{"formula": "tetragonal TiNbO4(110) surface", "sg": "I41md, no. 109", "case": "4.7 Å film", "xc": "PBEsol+DMFT", "γel [mJ/(mol K²)]": 10.260}
{"formula": "monoclinic Ru2Zn6Ge", "sg": "C2/m, no. 12", "xc": "r²SCAN", "ΔE_hull [meV atom⁻¹]": 97, "atomization energy per atom [eV atom⁻¹]": 2.91, "N(EF) [per eV per atom]": 0.39, "unrenormalized Sommerfeld coefficient γ0 [mJ/(mol K²)]": 8.28, "density ρ [g/cc]": 8.90}
{"formula": "orthorhombic Mg2Zn5Ga3", "sg": "Ibam, no. 72", "xc": "r²SCAN", "ΔE_hull [meV atom⁻¹]": 60, "atomization energy per atom [eV atom⁻¹]": 1.97, "N(EF) [per eV per atom]": 0.20, "unrenormalized Sommerfeld coefficient γ0 [mJ/(mol K²)]": 4.7, "density ρ [g/cc]": 5.67}
{"formula": "tetragonal TiGaAl", "sg": "I41/amd, no. 141", "xc": "r²SCAN", "ΔE_hull [meV atom⁻¹]": 0.0, "atomization energy per atom [eV atom⁻¹]": 4.19, "N(EF) [per eV per atom]": 0.33, "unrenormalized Sommerfeld coefficient γ0 [mJ/(mol K²)]": 2.34, "density ρ [g/cc]": 5.14}
{"formula": "tetragonal WFeRh2", "sg": "I4/mmm, no. 139", "xc": "r²SCAN", "ΔE_hull [meV atom⁻¹]": 55, "atomization energy per atom [eV atom⁻¹]": 6.05, "N(EF) [per eV per atom]": 0.58, "unrenormalized Sommerfeld coefficient γ0 [mJ/(mol K²)]": 5.48, "density ρ [g/cc]": 13.41, "spin-orbit-corrected formation energy per atom [eV atom⁻¹]": -0.162}
{"formula": "NbRuAs", "sg": "F-43m", "xc": "GGA-PBEsol", "lowest ω_opt(Γ) (< 0 if imaginary) [cm⁻¹]": 202.2, "mean high-frequency relative permittivity": 22.28, "average linear thermal expansion coefficient at room temperature [ppm/K]": 5.812, "heat-capacity-weighted average of the mode Grüneisen parameters at room temperature": 1.587, "molar heat capacity at constant pressure and 300 K [J/(mol K)]": 69.60, "absolute entropy at 298.15 K [J/(mol K)]": 84.93}
{"formula": "hexagonal WTiRu6", "sg": "P-6m2, no. 187", "xc": "PBEsol+DMFT", "γel [mJ/(mol K²)]": 30.792}
{"formula": "tetragonal Y6Co4NiPd", "sg": "I4/mmm, no. 139", "xc": "PBEsol+DMFT", "γel [mJ/(mol K²)]": 54.89}
{"formula": "Li2Pt(OH)6", "sg": "P-3", "xc": "r2SCAN+rVV10", "isochoric molar heat capacity at 50 K [J/(mol K)]": 22, "isochoric molar heat capacity at 100 K [J/(mol K)]": 68, "isochoric molar heat capacity at 200 K [J/(mol K)]": 152, "isochoric molar heat capacity at 298 K [J/(mol K)]": 204, "isochoric molar heat capacity at 600 K [J/(mol K)]": 279, "isochoric molar heat capacity at 1000 K [J/(mol K)]": 314}
{"formula": "orthorhombic Ga2Al2N3P", "sg": "Cmm2, no. 35", "xc": "r²SCAN", "lowest ω_opt(Γ) (< 0 if imaginary) [cm⁻¹]": 156.4, "average linear thermal expansion coefficient at room temperature [ppm/K]": 4.284, "heat-capacity-weighted average of the mode Grüneisen parameters at room temperature": 0.873, "molar heat capacity at constant pressure and 300 K [J/(mol K)]": 145.68, "absolute entropy at 298.15 K [J/(mol K)]": 129.52}
{"formula": "rhombohedral ScCu4Ga2", "sg": "R-3m, no. 166", "xc": "r²SCAN", "ΔE_hull [meV atom⁻¹]": 74, "atomization energy per atom [eV atom⁻¹]": 3.84, "N(EF) [per eV per atom]": 0.52, "unrenormalized Sommerfeld coefficient γ0 [mJ/(mol K²)]": 8.47, "density ρ [g/cc]": 7.23}
{"formula": "hexagonal CdO", "sg": "P63/mmc, no. 194", "xc": "r²SCAN", "lowest ω_opt(Γ) (< 0 if imaginary) [cm⁻¹]": 95.61, "average linear thermal expansion coefficient at room temperature [ppm/K]": 7.884, "heat-capacity-weighted average of the mode Grüneisen parameters at room temperature": 1.228, "molar heat capacity at constant pressure and 300 K [J/(mol K)]": 43.66, "absolute entropy at 298.15 K [J/(mol K)]": 55.18, "experiment": "CdO (Fm-3m): linear thermal expansion coefficient = 13.2 10⁻⁶/K (293 K); CdO (monteponite, Fm-3m): standard entropy = 54.8 J/(mol K) (298.15 K); CdO (rock-salt, Fm-3m): heat capacity = 43.6 J/(mol K) (298 K)"}